Computed values

Conduction electrons in LaAg(CO3)2 [C2/c] was studied in r2SCAN + SOC, where its Seebeck coefficient at 900 K and a carrier concentration of 1e+18 cm⁻³ equals -615 uV/K, its Seebeck coefficient at 900 K and a carrier concentration of 1e+19 cm⁻³ equals -417 uV/K, its Seebeck coefficient at 900 K and a carrier concentration of 1e+20 cm⁻³ equals -225 uV/K and its Seebeck coefficient at 900 K and a carrier concentration of 1e+21 cm⁻³ equals -65 uV/K.